Simulation summary

| compound | space group | theory | remark | result |
|---|---|---|---|---|
| CoPd₅ | Cmmm | HSE06 hybrid DFT | - | unit cell volume (Z = 2) 176.7 Å³; volume per atom 14.73 Å³ |
| GeO₆Si₂ | C2 | r2SCAN meta-GGA | - | unit cell volume (18 atoms) 232.4 Å³ |
| Pb2MgSnCl8 | P2/m | r2SCAN+rVV10 | - | unit cell volume 340.9 Å³; number of formula units Z 1 |
| V2WCrN2 | P4mm | r2SCAN meta-GGA | - | unit cell volume (6 atoms) 61.97 Å³ |
| Ge4Se7O | P1 | r2SCAN meta-GGA | - | unit cell volume (12 atoms) 322.7 Å³; volume per atom 26.89 Å³ |
| ordered Cs₀.₂₅K₀.₇₅H | I4/mmm | r2SCAN+D3(BJ) | - | unit cell volume 396.9 Å³; number of atoms in the cell 16; volume per atom 24.80 Å³ |
| Ru₄SiTi₃ | Im-3m | r2SCAN meta-GGA | - | unit cell volume 220.8 Å³; number of formula units Z 2 |
| AgLi₂Se₄U | P2/m | r2SCAN meta-GGA | - | unit cell volume (Z = 1) 176.6 Å³ |
| BiLaO₆Sc₂ | R32 | GGA-PBEsol | - | unit cell volume (hexagonal axes, 30 atoms) 390.8 Å³ |
| Co2TiGa | Fm-3m | vdW-DF2 | - | unit cell volume 211.5 Å³; number of formula units Z 4; volume per atom 13.22 Å³ |
| Co2AgCu | P4mm | EAM (force field) | - | unit cell volume 52.38 Å³; number of formula units Z 1 |
| lithium ruthenate | C2/m | MACE-MPA-0 (machine-learned potential) | doubtful: it relaxed to a cell whose proportions differ from the given one's by over 8% | unit cell volume (Z = 4) 225.0 Å³; volume per atom 9.376 Å³ |
| As₂Au₅Ti₂ | Cm | r2SCAN+rVV10 | - | unit cell volume 2530 Å³; number of atoms in the cell 144; volume per atom 17.57 Å³ |
| Nb2CoAl4 | Cm | GGA-PBEsol | - | unit cell volume (14 atoms) 211.3 Å³; volume per atom 15.09 Å³ |
| Cl₄CuSb | I4₁/a | r2SCAN meta-GGA | - | unit cell volume 541.2 Å³; number of formula units Z 4 |
| LaNiSn2Ge | I4mm | HSE06 hybrid DFT | - | unit cell volume 220.1 Å³; number of atoms in the cell 10 |